Computed values

Formula, Space group, Theory, Result
PdCr3Te8, "R-3m, rhombohedral", r2SCAN+rVV10, "electrons per atom (filled shells, Pd 4d) 9.1; band centre from the Fermi level (filled shells, Pd 4d) -3.76 eV; electrons per atom (filled shells, Cr 3d) 4.9; band centre from the Fermi level (filled shells, Cr 3d) -1.86 eV; electrons per atom (filled shells, Te 5s) 1.8; band centre from the Fermi level (filled shells, Te 5s) -10.99 eV"
Mo12PtSi3, "Pmmm, orthorhombic", DFT (r2SCAN), "electrons per atom (filled shells, Mo 4d) 5.3; band centre from the Fermi level (filled shells, Mo 4d) -3.02 eV; electrons per atom (filled shells, Pt 5d) 8.7; band centre from the Fermi level (filled shells, Pt 5d) -4.54 eV; electrons per atom (filled shells, Si 3p) 2.8; band centre from the Fermi level (filled shells, Si 3p) -4.36 eV"
Nb2V3Mo3, "Immm, orthorhombic", DFT (r2SCAN), "electrons per atom (filled shells, Nb 4d) 4.3; band centre from the Fermi level (filled shells, Nb 4d) -1.90 eV; electrons per atom (filled shells, V 3d) 3.8; band centre from the Fermi level (filled shells, V 3d) -1.53 eV; electrons per atom (filled shells, Mo 4d) 5.3; band centre from the Fermi level (filled shells, Mo 4d) -2.06 eV"
Cs2Mg3SnAs4, "Cm, monoclinic", r2SCAN+rVV10, "electrons per atom (filled shells, Cs 5p) 6.0; band centre from the valence band top (filled shells, Cs 5p) -9.05 eV; electrons per atom (filled shells, Sn 5s) 1.3; band centre from the valence band top (filled shells, Sn 5s) -7.88 eV; electrons per atom (filled shells, Sn 5p) 2.3; electrons per atom (filled shells, As 4s) 1.8"